Formula; Symmetry; Method; Ag 4d PDOS per atom integrated over occupied states; Silver 4d band centre (filled states only, Fermi level at zero) [eV]; O 2p PDOS per atom integrated over occupied states; Oxygen 2p band centre (filled states only, Fermi level at zero) [eV]
La₂ScAgO; P4/mmm; r2SCAN meta-GGA; 9.7; -4.74; 4.8; -5.92